AgTbAs2 in Pnma, no. 62 was studied in r²SCAN, where its energy above hull equals 29 meV/atom, its states at Fermi level equals 0.12 per eV per atom, its unenhanced Sommerfeld coefficient equals 1.08 mJ/(mol K²) and its density equals 8.37 g/cm³.
Rb4RhAsCl12 in P4/mmm was studied in r²SCAN+rVV10, where its energy above hull equals 0.0 meV/atom, its cohesive energy equals 3.09 eV/atom, its states at Fermi level equals 0.27 per eV per atom, its unenhanced Sommerfeld coefficient equals 11.7 mJ/(mol K²) and its density equals 3.35 g/cm³.
MnAgLi2Cl6 in P1, no. 1 was studied in r²SCAN+U, where its energy above hull equals 22 meV/atom, its states at Fermi level equals 0.15 per eV per atom, its unenhanced Sommerfeld coefficient equals 3.4 mJ/(mol K²) and its density equals 3.11 g/cm³.
In4PtPd3 in R3, no. 146 was studied in r²SCAN, where its energy above hull equals 25 meV/atom, its cohesive energy equals 4.02 eV/atom, its states at Fermi level equals 0.30 per eV per atom, its unenhanced Sommerfeld coefficient equals 5.76 mJ/(mol K²), its density equals 11.3 g/cm³ and its formation energy with spin-orbit coupling equals -0.560 eV/atom.
MnTaTi3 in C2/m, no. 12 was studied in r²SCAN, where its energy above hull equals 43 meV/atom, its cohesive energy equals 5.06 eV/atom, its states at Fermi level equals 0.97 per eV per atom, its unenhanced Sommerfeld coefficient equals 11.45 mJ/(mol K²), its density equals 8.01 g/cm³ and its formation energy with spin-orbit coupling equals -0.016 eV/atom.
Within r²SCAN, AlIrRuY2 in Imm2, no. 44 is found to have an energy above hull of 0.0 meV/atom, a cohesive energy of 5.82 eV/atom, a states at Fermi level of 0.47 per eV per atom, an unenhanced Sommerfeld coefficient of 5.60 mJ/(mol K²), a density of 8.25 g/cm³ and a formation energy with spin-orbit coupling of -0.761 eV/atom.
Within r²SCAN, Fe2LaGeN in Cmcm, no. 63 is found to have an energy above hull of 0.0 meV/atom, a cohesive energy of 5.09 eV/atom, a states at Fermi level of 0.07 per eV per atom, an unenhanced Sommerfeld coefficient of 0.80 mJ/(mol K²) and a density of 7.21 g/cm³.
NiPd3Cu12 in P4/mmm was studied in r²SCAN, where its energy above hull equals 13 meV/atom, its cohesive energy equals 4.04 eV/atom, its states at Fermi level equals 0.42 per eV per atom, its unenhanced Sommerfeld coefficient equals 15.8 mJ/(mol K²) and its density equals 9.80 g/cm³.
Within r²SCAN, Hf3CoIrCuAl3 in P-6 is found to have an energy above hull of 3 meV/atom, a cohesive energy of 5.73 eV/atom, a states at Fermi level of 0.21 per eV per atom, an unenhanced Sommerfeld coefficient of 4.50 mJ/(mol K²), a density of 10.66 g/cm³ and a formation energy with spin-orbit coupling of -0.669 eV/atom.
Within r²SCAN, Ga2In2Zn in P4/mbm, no. 127 is found to have an energy above hull of 110 meV/atom, a cohesive energy of 2.29 eV/atom, a states at Fermi level of 0.40 per eV per atom, an unenhanced Sommerfeld coefficient of 4.75 mJ/(mol K²) and a density of 6.75 g/cm³.
Within r²SCAN+rVV10, Y8Ge3Te3Se in R-3m, no. 166 is found to have an energy above hull of 65 meV/atom, a cohesive energy of 5.20 eV/atom, a states at Fermi level of 0.36 per eV per atom, an unenhanced Sommerfeld coefficient of 12.9 mJ/(mol K²), a density of 5.49 g/cm³ and a formation energy with spin-orbit coupling of -1.384 eV/atom.
perovskite NbCaO3 was studied in r²SCAN, where its energy above hull equals 62 meV/atom, its cohesive energy equals 6.47 eV/atom, its states at Fermi level equals 0.33 per eV per atom, its unenhanced Sommerfeld coefficient equals 3.95 mJ/(mol K²) and its density equals 4.92 g/cm³.
ZnAuRhMg in Pmmm, no. 47 was studied in r²SCAN, where its energy above hull equals 12 meV/atom, its cohesive energy equals 3.52 eV/atom, its states at Fermi level equals 0.23 per eV per atom, its unenhanced Sommerfeld coefficient equals 2.20 mJ/(mol K²), its density equals 10.81 g/cm³ and its formation energy with spin-orbit coupling equals -0.521 eV/atom.
Within r²SCAN, PbCdLi2 in Fm-3m, no. 225 is found to have an energy above hull of 11 meV/atom, a cohesive energy of 2.06 eV/atom, a states at Fermi level of 0.30 per eV per atom, an unenhanced Sommerfeld coefficient of 2.88 mJ/(mol K²), a density of 7.05 g/cm³ and a formation energy with spin-orbit coupling of -0.322 eV/atom.
Within r²SCAN, VAu4 in I4/m is found to have an energy above hull of 17 meV/atom, a cohesive energy of 3.76 eV/atom, a states at Fermi level of 0.41 per eV per atom, an unenhanced Sommerfeld coefficient of 4.90 mJ/(mol K²), a density of 16.35 g/cm³ and a formation energy with spin-orbit coupling of -0.105 eV/atom.
InCu2Pt5Ca2 in P4/mbm, no. 127 was studied in r²SCAN, where its energy above hull equals 38 meV/atom, its cohesive energy equals 4.98 eV/atom, its states at Fermi level equals 0.39 per eV per atom, its unenhanced Sommerfeld coefficient equals 9.1 mJ/(mol K²), its density equals 12.59 g/cm³ and its formation energy with spin-orbit coupling equals -0.669 eV/atom.
GaNi7 in Fm-3m, no. 225 was studied in r²SCAN, where its energy above hull equals 17 meV/atom, its cohesive energy equals 4.55 eV/atom, its states at Fermi level equals 1.05 per eV per atom, its unenhanced Sommerfeld coefficient equals 19.84 mJ/(mol K²) and its density equals 9.23 g/cm³.
Within r²SCAN, InCu5P in P4/mmm, no. 123 is found to have an energy above hull of 77 meV/atom, a cohesive energy of 3.64 eV/atom, a states at Fermi level of 0.27 per eV per atom, an unenhanced Sommerfeld coefficient of 4.48 mJ/(mol K²) and a density of 8.04 g/cm³.
Sn2MnSc6 in P-62m, no. 189 was studied in r²SCAN, where its energy above hull equals 16 meV/atom, its cohesive energy equals 4.23 eV/atom, its states at Fermi level equals 0.69 per eV per atom, its unenhanced Sommerfeld coefficient equals 14.76 mJ/(mol K²), its density equals 4.51 g/cm³ and its formation energy with spin-orbit coupling equals -0.459 eV/atom.
IrLa3C4 in C2/m, no. 12 was studied in r²SCAN, where its energy above hull equals 5 meV/atom, its cohesive energy equals 6.61 eV/atom, its states at Fermi level equals 0.20 per eV per atom, its unenhanced Sommerfeld coefficient equals 3.76 mJ/(mol K²), its density equals 7.56 g/cm³ and its formation energy with spin-orbit coupling equals -0.434 eV/atom.
Within r²SCAN+rVV10, Zr2Te3Se in P-3m1, no. 164 is found to have an energy above hull of 10 meV/atom, a cohesive energy of 4.87 eV/atom, a states at Fermi level of 0.12 per eV per atom, an unenhanced Sommerfeld coefficient of 1.68 mJ/(mol K²), a density of 5.97 g/cm³ and a formation energy with spin-orbit coupling of -1.173 eV/atom.
Within r²SCAN, Zn3Mn in P63/mmc, no. 194 is found to have an energy above hull of 0.0 meV/atom, a cohesive energy of 2.01 eV/atom, a states at Fermi level of 0.39 per eV per atom, an unenhanced Sommerfeld coefficient of 3.64 mJ/(mol K²) and a density of 7.48 g/cm³.
Within r²SCAN, Ga4Rh5W in P4/mmm, no. 123 is found to have an energy above hull of 29 meV/atom, a cohesive energy of 5.25 eV/atom, a states at Fermi level of 0.38 per eV per atom, an unenhanced Sommerfeld coefficient of 8.9 mJ/(mol K²), a density of 11.82 g/cm³ and a formation energy with spin-orbit coupling of -0.588 eV/atom.
Within r²SCAN, Ru2YSi2 in I4/mmm, no. 139 is found to have an energy above hull of 0.0 meV/atom, a cohesive energy of 6.18 eV/atom, a states at Fermi level of 0.42 per eV per atom, an unenhanced Sommerfeld coefficient of 4.95 mJ/(mol K²) and a density of 6.97 g/cm³.